Formula, Space group, Theory, Coefficient of linear thermal expansion parallel to c at 300 K (machine learning force field) [ppm/°C]
Hf2Si, No. 140, "a learned potential, quasi-harmonic to first order, on a structure that the potential relaxed and DFT didn't", 10.1